Calculated properties

According to r2SCAN+rVV10, LaCuSe2 in P2/m has an effective electron mass at 15° to the a direction of 0.37 m₀, a conduction-band effective mass at 15° from the normal to the (001) plane of 0.62 m₀ and an electron effective mass along [010] of 0.79 m₀. At the r2SCAN+rVV10 level, HgAg2K2Cl6 in #12 shows an effective electron mass at 6° to the a direction of 0.62 m₀, a conduction-band effective mass at 6° from the normal to the (001) plane of 0.65 m₀ and an electron effective mass along [010] of 0.72 m₀. At the DFT (r2SCAN) level, SnCaSr in #189 shows an in-plane electron effective mass m*_ab of 0.73 m₀ and a c-axis electron effective mass of 0.039 m₀. At the r2SCAN+rVV10 level, NpNaCl5 in #15 shows a c-axis electron effective mass of 3.0 m₀. According to r2SCAN+rVV10, In(IO3)2(OH)·H2O in #2 has an effective electron mass at 12° to the c direction of 0.61 m₀, a m_e* (23° from [110]) of 1.4 m₀ and a m_e* (7° from [1−10]) of 7.9 m₀. At the r2SCAN+rVV10 level, Cs3Tl3SrBr8 in R-3m shows an in-plane electron effective mass m*_ab of 0.48 m₀ and a c-axis electron effective mass of 0.85 m₀. At the r2SCAN+rVV10 level, Cs3Hg2Br7 in Cmmm shows an effective electron mass in the a direction of 0.23 m₀, a c-axis electron effective mass of 0.29 m₀ and an electron effective mass along [010] of 0.35 m₀. At the r2SCAN+U level, Li2CaMoF8 in I-4 shows an in-plane electron effective mass m*_ab of 6.1 m₀. According to r2SCAN+rVV10, WNBr3 in #2 has a m_e* (12° from [011]) of 2.5 m₀, an electron eff. mass (14° off the (100) normal) of 3.9 m₀ and a m_e* (7° from [01−1]) of 6.1 m₀. At the r2SCAN+U level, LaCo3O6 in C2/m shows an electron eff. mass (3° off the (100) normal) of 1.3 m₀, an electron effective mass along [010] of 1.4 m₀ and an effective electron mass at 3° to the c direction of 1.8 m₀. At the DFT (r2SCAN) level, K2Te2O5 in #14 shows an effective electron mass at 6° to the c direction of 0.83 m₀, an electron effective mass along [010] of 1.5 m₀ and an electron eff. mass (6° off the (100) normal) of 4.2 m₀. At the r2SCAN+rVV10 level, Pb5S2Br6 in #12 shows an electron effective mass along [010] of 0.24 m₀, an effective electron mass in the a direction of 0.59 m₀ and an electron effective mass perpendicular to the ab plane of 13 m₀. According to r2SCAN+rVV10, TbSeI in Pmmn has an effective electron mass in the a direction of 0.46 m₀, a c-axis electron effective mass of 1.2 m₀ and an electron effective mass along [010] of 1.5 m₀. At the DFT (r2SCAN) level, In(SeO4)F in C2/m shows an electron effective mass along [010] of 0.42 m₀, a m_e* (11° from [101]) of 0.50 m₀ and a m_e* (10° from [10−1]) of 0.54 m₀. According to r2SCAN+rVV10, Ga2LiRbCl8 in #148 has an in-plane electron effective mass m*_ab of 0.60 m₀ and a c-axis electron effective mass of 0.74 m₀. According to r2SCAN+U, CrMgSi2O6 in #15 has an electron effective mass along [010] of 4.0 m₀, an effective electron mass at 9° to the a direction of 4.1 m₀ and a conduction-band effective mass at 9° from the normal to the (001) plane of 12 m₀. According to r2SCAN+rVV10, NpTb2Rb2S6 in #12 has an effective electron mass in the a direction of 3.2 m₀ and an electron effective mass along [010] of 4.6 m₀. According to DFT (r2SCAN), Bi3LiO4Cl2 in #38 has an effective electron mass in the a direction of 0.34 m₀, an electron effective mass along [010] of 0.34 m₀ and a c-axis electron effective mass of 3.8 m₀. According to r2SCAN+U, Sc8Ni2BaO15 in #36 has a c-axis electron effective mass of 18 m₀, an electron effective mass along [010] of 36 m₀ and an effective electron mass in the a direction of 44 m₀. According to DFT (r2SCAN), PuH2CP2O6 in #12 has an effective electron mass in the a direction of 14 m₀. According to DFT (r2SCAN), Tc2NaCsO8 in #166 has an in-plane electron effective mass m*_ab of 6.4 m₀ and a c-axis electron effective mass of 5.4 m₀. At the DFT (r2SCAN) level, HgPuP2O8 in #12 shows an effective electron mass at 2° to the a direction of 4.1 m₀ and an electron effective mass along [010] of 7.0 m₀. According to DFT (r2SCAN), CuAg2F4 in #12 has a conduction-band effective mass at 31° from the normal to the (001) plane of 0.40 m₀, a m_e* (10° from [10−1]) of 0.48 m₀ and an electron effective mass along [010] of 0.69 m₀. According to DFT (r2SCAN), P4ON6 in #58 has a c-axis electron effective mass of 0.41 m₀, an effective electron mass in the a direction of 0.80 m₀ and an electron effective mass along [010] of 1.2 m₀.